Compound; Space group; Theory; Result
O3 Rb2 Sn2; R-3m, no. 166; DFT (r2SCAN); "cell volume (hexagonal axes) 489.2 Å³; number of atoms in the cell 21"
Br1 I7 Nb2; Cm, no. 8; r2SCAN+D4; "cell volume 1458 Å³; number of formula units Z 4; volume per atom 36.45 Å³"
Hg5 Se4 Te1; R3m, no. 160; DFT (PBEsol); "cell volume (hexagonal axes) 898.2 Å³; number of formula units Z 3"
Ga2 Mo1 Rh3; P4/mmm, no. 123; DFT (PBEsol); cell volume (6 atoms) 82.08 Å³